compound & symmetry & system & functional & free-carrier plasma frequency ω_p [eV] \\
\hline
La2Sb2O7 & Fd-3m & - & r2SCAN, from the optical spectrum & 1.82 \\
NbCo2B & P21/c & wavelength: 920, thickness: 10 & PBEsol, from the optical spectrum & 2.31 \\
lanthanum indium oxide La4In2O & I4/mmm & - & r2SCAN, from the optical spectrum & 1.59 \\
Ca3LaIr intermetallic & Cmcm & - & r2SCAN, from the optical spectrum & 3.15 \\